Computed values

| compound | symmetry | system | theory | magnetization M [Bohr magnetons per atom] |
|---|---|---|---|---|
| monoclinic AlVSe2S2 | Pm | two-dimensional structure, 2 layers | DFT-LDA | 0.04 |